{"formula": "Cs5(N3)Cl4", "sg": "P4/mmm, #123", "case": "window: 60 400", "xc": "r2SCAN+rVV10", "wavenumber of the most intense Raman band in the 60–400 cm⁻¹ region [cm⁻¹]": 96, "absolute Raman efficiency of the dominant line in the 60–400 cm⁻¹ window [10⁻⁹ per cm and steradian]": 310.2, "combined scattering efficiency of all Raman peaks from 60 to 400 cm⁻¹ (longitudinal optical phonons omitted) [10⁻⁹ per cm and steradian]": 316.6, "integrated intensity of the strongest Raman peak between 60 and 400 cm⁻¹ relative to the whole spectrum [%]": 94, "ω_max(Γ) without LO-TO splitting [cm⁻¹]": 2169}